First-principles data

At the r2SCAN+rVV10 level, C13H10N2O3 [P-1] shows an energy above the convex hull of 314 meV atom⁻¹, an energy of cohesion of 5.18 eV/atom and a ρ of 1.56 g cm⁻³.
According to DFT-r2SCAN, NaMoSbO5 [P21/c] has an energy above the convex hull of 0.0 meV atom⁻¹, an energy of cohesion of 4.90 eV/atom, a ρ of 4.15 g cm⁻³ and a spin-orbit-corrected formation energy per atom of -1.961 eV/atom.
At the r2SCAN+U level, trigonal VSnMnF6 [P-31c, no. 163] shows an energy above the convex hull of 84 meV atom⁻¹, a ρ of 4.20 g cm⁻³ and a spin-orbit-corrected formation energy per atom of -2.718 eV/atom.
At the DFT-r2SCAN level, monoclinic FeNaSe2 [C2/c, no. 15] shows an energy above the convex hull of 0.0 meV atom⁻¹, an energy of cohesion of 3.49 eV/atom and a ρ of 3.99 g cm⁻³.
At the DFT-r2SCAN level, orthorhombic Li2C2 [Immm, no. 71] shows an energy above the convex hull of 11 meV atom⁻¹, an energy of cohesion of 4.67 eV/atom and a ρ of 1.35 g cm⁻³. Experimentally, it has a density of 1.3 g/cm³ (orthorhombic).
According to r2SCAN+rVV10, monoclinic U2LaK3Se6 [C2/m, no. 12] has an energy above the convex hull of 1 meV atom⁻¹, an energy of cohesion of 4.72 eV/atom, a ρ of 5.41 g cm⁻³ and a spin-orbit-corrected formation energy per atom of -1.766 eV/atom.
At the r2SCAN+rVV10 level, triclinic SbOF3 [P-1, no. 2] shows an energy above the convex hull of 33 meV atom⁻¹, an energy of cohesion of 3.81 eV/atom, a ρ of 4.23 g cm⁻³ and a spin-orbit-corrected formation energy per atom of -2.138 eV/atom.
According to DFT-r2SCAN, K3Y3RhO8 [R-3m] has an energy above the convex hull of 60 meV atom⁻¹, an energy of cohesion of 5.44 eV/atom and a ρ of 4.22 g cm⁻³.